DFT results

crystal & space group & functional & result \\
\hline
SrAg2InAl & Imm2 & r2SCAN & unit cell volume (10 atoms) 239.3 Å³ \\
TiS₃ & P2₁/m, #11 & vdW-DF3-opt2 & unit cell volume 145.8 Å³; number of atoms in the cell 8 \\
MnSi₄ & Im-3m, #229 & LDA & unit cell volume (10 atoms) 141.7 Å³ \\
ε-FeSi & P213 & PBEsol & unit cell volume (Z = 4) 85.53 Å³ \\
TaNb₂C₃ & Immm, #71 & PET-MAD-S 1.6 (machine-learned potential) & unit cell volume 135.3 Å³; number of formula units Z 2; volume per atom 11.28 Å³ \\
LaYO₃ & P-6m2, #187 & LDA & unit cell volume (5 atoms) 98.64 Å³ \\
TiNiAgAl & F-43m, #216 & SevenNet-0 (machine-learned potential) & unit cell volume 243.2 Å³; number of formula units Z 4 \\
Y₄HfTi₂SnO₁₄ & C2/m, #12 & PBEsol & unit cell volume (Z = 2) 533.7 Å³; volume per atom 12.13 Å³ \\